lutetia (Lu2O3) (Ia-3) / PBE+D3 / cell volume (80 atoms): 1119 Å³ / volume per atom: 13.99 Å³
BeMg3SeTe3 (Cm) / DFT-PBEsol / cell volume (16 atoms): 454.9 Å³ / volume per atom: 28.43 Å³